Calculated properties

According to MACE-MPA-0 (machine-learned potential), La$_{4}$Pt$_{2}$Pd$_{2}$As$_{3}$P [Imm2, No. 44] has a cell volume of 540.9 Å³ and a number of formula units Z of 2.
According to r2SCAN, LiTm$_{2}$AsS$_{2}$ [P6$_{3}$/mmc, No. 194] has a conventional cell volume (Z = 2) of 254.4 Å³.
According to r²SCAN+U, the copper cadmium oxide CuCd$_{4}$O$_{5}$ [C2/c, No. 15] has a unit cell volume (Z = 4) of 500.0 Å³.
At the SevenNet-0+D3(BJ) (machine-learned potential) level, the cadmium zinc sulfide CdZnS$_{2}$ [P3m1, No. 156] shows a unit cell volume of 88.97 Å³ and a number of formula units Z of 1.
At the PBE level, InGa2N3 [Imm2] shows a conventional cell volume (12 atoms) of 156.9 Å³.
At the SevenNet-l3i5 (machine-learned potential) level, SiGe$_{5}$N$_{8}$ [Pm, No. 6] shows a volume of the conventional unit cell (14 atoms) of 172.6 Å³.
At the optB88-vdW level, RbBa2TlI6 [R3] shows a unit-cell volume (hexagonal axes) of 1588 Å³ and a number of atoms in the cell of 30.
At the PBEsol level, CoSe [P42/mmc] shows a unit-cell volume (4 atoms) of 64.37 Å³.